Simulation summary

Within r2SCAN+U, Ca4FeO5 (Cm) is found to have a conventional cell volume of 538.8 Å³ and a number of atoms in the cell of 40. Within r2SCAN+rVV10, Cs2Mg15H32 (cesium magnesium hydride) (C2/m) is found to have a unit cell volume (98 atoms) of 1132 Å³. As2SSe2 (R-3m) was studied in r2SCAN+D4, where its conventional cell volume (hexagonal axes) equals 333.4 Å³, its number of atoms in the cell equals 15 and its volume per atom equals 22.22 Å³. Within MS-PBEl, NiAs-type CrTe (P6_3/mmc) is found to have a conventional cell volume (Z = 2) of 94.01 Å³.